First-principles data

At the r2SCAN + spin-orbit coupling level, p-type transport in Zn4BeS5 (zinc beryllium sulfide) in #119 shows a 300 K Seebeck coefficient when doped to 1e+18 carriers per cubic centimeter of 537 μV K⁻¹, a 300 K Seebeck coefficient when doped to 1e+19 carriers per cubic centimeter of 342 μV K⁻¹, a 300 K Seebeck coefficient when doped to 1e+20 carriers per cubic centimeter of 165 μV K⁻¹ and a 300 K Seebeck coefficient when doped to 1e+21 carriers per cubic centimeter of 46 μV K⁻¹.

At the HSE06 + spin-orbit coupling level, holes in Mg2P2Se6 in R-3 shows a 300 K Seebeck coefficient when doped to 1e+18 carriers per cubic centimeter of 621 μV K⁻¹, a 300 K Seebeck coefficient when doped to 1e+19 carriers per cubic centimeter of 423 μV K⁻¹, a 300 K Seebeck coefficient when doped to 1e+20 carriers per cubic centimeter of 225 μV K⁻¹ and a 300 K Seebeck coefficient when doped to 1e+21 carriers per cubic centimeter of 52 μV K⁻¹.

According to r2SCAN + spin-orbit coupling, electrons in InMo3Te3 in P63/m (remark: The undoped crystal's own electrons and holes change the coefficient by 10 μV/K or more up to 10²⁰ per cm³ at 300 K, up to 10²¹ at 600 K and up to 10²¹ at 900 K, and the second set's often at heavier doping and lower temperature too. Those values, of which some even have their sign reversed, hang on the overlap, and on giving electrons and holes the same relaxation time. r2SCAN can close a real gap) has a 300 K Seebeck coefficient when doped to 1e+18 carriers per cubic centimeter of 22 μV K⁻¹, a 300 K Seebeck coefficient when doped to 1e+19 carriers per cubic centimeter of 20 μV K⁻¹, a 300 K Seebeck coefficient when doped to 1e+20 carriers per cubic centimeter of -17 μV K⁻¹ and a 300 K Seebeck coefficient when doped to 1e+21 carriers per cubic centimeter of -2 μV K⁻¹.

At the r2SCAN + spin-orbit coupling level, n-type carriers in Ag2InBSe4 in #82 shows a 300 K Seebeck coefficient when doped to 1e+18 carriers per cubic centimeter of -224 μV K⁻¹, a 300 K Seebeck coefficient when doped to 1e+19 carriers per cubic centimeter of -78 μV K⁻¹ and a 300 K Seebeck coefficient when doped to 1e+20 carriers per cubic centimeter of -22 μV K⁻¹.

According to r2SCAN + spin-orbit coupling, electrons in LiSrB3S6 in Cc has a 300 K Seebeck coefficient when doped to 1e+18 carriers per cubic centimeter of -691 μV K⁻¹, a 300 K Seebeck coefficient when doped to 1e+19 carriers per cubic centimeter of -493 μV K⁻¹, a 300 K Seebeck coefficient when doped to 1e+20 carriers per cubic centimeter of -294 μV K⁻¹ and a 300 K Seebeck coefficient when doped to 1e+21 carriers per cubic centimeter of -94 μV K⁻¹.

According to HSE06 + spin-orbit coupling, electrons in Li2CrO4 in R-3 (remark: The electrons are so heavy that they may hop rather than move in bands, which the calculation assumes) has a 300 K Seebeck coefficient when doped to 1e+18 carriers per cubic centimeter of -815 μV K⁻¹, a 300 K Seebeck coefficient when doped to 1e+19 carriers per cubic centimeter of -616 μV K⁻¹, a 300 K Seebeck coefficient when doped to 1e+20 carriers per cubic centimeter of -418 μV K⁻¹ and a 300 K Seebeck coefficient when doped to 1e+21 carriers per cubic centimeter of -220 μV K⁻¹.

At the HSE06 + spin-orbit coupling level, p-type transport in LiSrN (lithium strontium nitride) in #131 shows a 300 K Seebeck coefficient when doped to 1e+18 carriers per cubic centimeter of 566 μV K⁻¹, a 300 K Seebeck coefficient when doped to 1e+19 carriers per cubic centimeter of 369 μV K⁻¹, a 300 K Seebeck coefficient when doped to 1e+20 carriers per cubic centimeter of 182 μV K⁻¹ and a 300 K Seebeck coefficient when doped to 1e+21 carriers per cubic centimeter of 49 μV K⁻¹.

According to HSE06 + spin-orbit coupling, p-type transport in ordered In0.25Al0.75As in #215 has a 300 K Seebeck coefficient when doped to 1e+18 carriers per cubic centimeter of 501 μV K⁻¹, a 300 K Seebeck coefficient when doped to 1e+19 carriers per cubic centimeter of 306 μV K⁻¹, a 300 K Seebeck coefficient when doped to 1e+20 carriers per cubic centimeter of 136 μV K⁻¹ and a 300 K Seebeck coefficient when doped to 1e+21 carriers per cubic centimeter of 48 μV K⁻¹.

At the r2SCAN + spin-orbit coupling level, n-type carriers in Hg2ZnO3 (mercury zinc oxide) in #36 (remark: The undoped crystal's own electrons and holes change the coefficient by 10 μV/K or more up to 10¹⁹ per cm³ at 300 K, up to 10²⁰ at 600 K and up to 10²⁰ at 900 K, and the second set's often at heavier doping and lower temperature too. Those values hang on the gap, and on giving electrons and holes the same relaxation time. r2SCAN usually makes a gap too narrow. HSE06 gives these bands a gap of 0.08 eV) shows a 300 K Seebeck coefficient when doped to 1e+18 carriers per cubic centimeter of -60 μV K⁻¹, a 300 K Seebeck coefficient when doped to 1e+19 carriers per cubic centimeter of -114 μV K⁻¹ and a 300 K Seebeck coefficient when doped to 1e+20 carriers per cubic centimeter of -83 μV K⁻¹.

According to r2SCAN + spin-orbit coupling, p-type transport in Sb4O5Br2 in #14 has a 300 K Seebeck coefficient when doped to 1e+18 carriers per cubic centimeter of 459 μV K⁻¹, a 300 K Seebeck coefficient when doped to 1e+19 carriers per cubic centimeter of 269 μV K⁻¹, a 300 K Seebeck coefficient when doped to 1e+20 carriers per cubic centimeter of 136 μV K⁻¹ and a 300 K Seebeck coefficient when doped to 1e+21 carriers per cubic centimeter of 63 μV K⁻¹.

According to r2SCAN + spin-orbit coupling, holes in AgZnPS4 in I-4 has a 300 K Seebeck coefficient when doped to 1e+18 carriers per cubic centimeter of 596 μV K⁻¹, a 300 K Seebeck coefficient when doped to 1e+19 carriers per cubic centimeter of 399 μV K⁻¹, a 300 K Seebeck coefficient when doped to 1e+20 carriers per cubic centimeter of 216 μV K⁻¹ and a 300 K Seebeck coefficient when doped to 1e+21 carriers per cubic centimeter of 101 μV K⁻¹.

According to r2SCAN + spin-orbit coupling, n-type carriers in BaMg2Ti2O7 (barium magnesium titanium oxide) in #44 has a 300 K Seebeck coefficient when doped to 1e+18 carriers per cubic centimeter of -686 μV K⁻¹, a 300 K Seebeck coefficient when doped to 1e+19 carriers per cubic centimeter of -488 μV K⁻¹, a 300 K Seebeck coefficient when doped to 1e+20 carriers per cubic centimeter of -292 μV K⁻¹ and a 300 K Seebeck coefficient when doped to 1e+21 carriers per cubic centimeter of -113 μV K⁻¹.